First-principles data

* FeNiAs in P4/nmm: DFT (r2SCAN) conventional cell volume 77.40 Å³, number of atoms in the cell 6
* Ni2AsTe2 in P63/mmc: rev-vdW-DF2 conventional cell volume 194.9 Å³, number of formula units Z 2
* AlBAs2 in P3m1: DFT (PBE) conventional cell volume (Z = 1) 74.90 Å³
* rhombohedral ScAlB2O6 in R-3: hybrid DFT (HSE06) conventional cell volume (hexagonal axes, 30 atoms) 267.3 Å³
* rhombohedral Hf3VO8 (hafnium vanadium oxide) in R-3m: DFT (r2SCAN) conventional cell volume (hexagonal axes) 366.3 Å³, number of atoms in the cell 36, volume per atom 10.18 Å³
* orthorhombic Pt-Ir-Ni-Al compound PtIrNi2Al4 in Amm2: DFT (PBEsol) conventional cell volume 205.5 Å³, number of formula units Z 2
* trigonal PbTlTi4Hf3B12 in P3m1: DFT (r2SCAN) conventional cell volume 234.6 Å³, number of atoms in the cell 21
* orthorhombic CsNiVF6 (cesium nickel vanadium fluoride) in Imma: r2SCAN+U conventional cell volume (Z = 4) 559.1 Å³
* monoclinic GeTa2Se4 in C2/m: DFT (r2SCAN) conventional cell volume 301.9 Å³, number of atoms in the cell 14
* triclinic TlHGeF6 in P1: SevenNet-0 (machine-learned potential) conventional cell volume (Z = 1) 151.2 Å³
* trigonal Ba2Zr2Al7Te (barium zirconium aluminum telluride) in P-3m1: DFT (r2SCAN) conventional cell volume 318.6 Å³, number of atoms in the cell 12, volume per atom 26.55 Å³
* tetragonal Ca2Ni3CuP4 (calcium nickel copper phosphide) in P-4m2: DFT (r2SCAN) conventional cell volume (Z = 1) 146.1 Å³, volume per atom 14.61 Å³